Calculated properties

Within DD-r²SCANH with spin-orbit coupling, tetragonal Mg3ZnTe4 in I-42m, No. 121 is found to have an offset of the lowest direct gap above the band gap computed with DD-r²SCANH of 0.00 eV.
Within HSE06 with spin–orbit coupling, tetragonal Cd3ZnTe4 in I-42m, No. 121 is found to have a Seebeck coefficient S_a of the undoped material at 900 K of -517 uV/K and a c-axis Seebeck coefficient α_c (undoped, T = 900 K) of -504 uV/K.
BaAg2GeS4 in I222 was studied in r²SCAN, where its NLO coefficient d_powder equals 8.37 pm/V, its largest second-harmonic generation d coefficient for all-parallel polarisations equals 11.4 pm/V and its Miller coefficient equals 0.072 pm/V.
monoclinic Sr2FeAl3O8 in P2_1, No. 4 (calculated at 600 K) was studied in r²SCAN+U, where its lattice contribution to the thermal conductivity parallel to a equals 1.6 W m⁻¹ K⁻¹, its κ_L,b equals 1.5 W m⁻¹ K⁻¹ and its lattice thermal conductivity along the c axis equals 1.6 W m⁻¹ K⁻¹.